According to r²SCAN+rVV10, the (102) facet of TlHgLi2 (space group P4/mmm) has a surface formation energy of 0.67 J/m^2. Experimentally, Na2SnGe2O8H2 (P-1) has a density of 4.24 g/cm³ (single crystal, X-ray density). At the r2SCAN level, Na2SnGe2O8H2 (space group P-1) shows an energy above the ground-state hull of 0.0 meV per atom, an E_coh per atom of 4.46 eV atom⁻¹, a ρ_calc of 4.15 g cm⁻³ and a ΔE_f with SOC of -1.758 eV atom⁻¹. At the r2SCAN level, AlMg6Sr2 (space group C2/m) shows a D(E_F) of 0.44 per eV per atom. According to r²SCAN+rVV10, the (100) facet of Ni2MgTb2 (space group P4/mbm) (no spin) has an E_vac − E_F of 3.51 eV.